Formula; Symmetry; Functional; Result
tetragonal Li1 O2 V1; I4₁/amd; r²SCAN+U; "unit cell volume (16 atoms) 140.5 Å³; volume per atom 8.780 Å³"
trigonal C1 Ru1 Ti1 V1; P3̄m1; optB86b-vdW; "unit cell volume (Z = 2) 95.02 Å³; volume per atom 11.88 Å³"
rhombohedral Cl7 Tl1 Y2; R3; HSE06; "unit cell volume (hexagonal axes) 912.9 Å³; number of atoms in the cell 30"
α-Mg2V2O7; P21/c; LDA; "unit-cell volume 499.1 Å³; number of formula units Z 4; volume per atom 11.34 Å³"
Ni3Bi2Se2; R-3m; r2SCAN; "unit cell volume (hexagonal axes) 399.2 Å³; number of formula units Z 3"
trigonal Mo1 N2 Nb1; P3̄m1; PBEsol; "volume of the conventional unit cell (4 atoms) 40.55 Å³; volume per atom 10.14 Å³"
tetragonal O7 Pb3 V2; I4/mmm; PBEsol; unit cell volume (24 atoms) 299.6 Å³
Pt9Al; P-62m; PBEsol; cell volume V (Z = 3) 446.4 Å³
YCr(PO4)2; P-3m1; r²SCAN+U; unit cell volume (12 atoms) 142.4 Å³
hexagonal Mo1 S2 Te2 Ti1; P6̄m2; rev-vdW-DF2; "conventional cell volume 129.8 Å³; number of atoms in the cell 6"
cubic I6 K2 Re1; Fm3̄m; r2SCAN; "volume of the conventional unit cell 1470 Å³; number of atoms in the cell 36; volume per atom 40.83 Å³"
tetragonal Si1 Ti1 W1; I4mm; vdW-DF2; cell volume (6 atoms) 95.62 Å³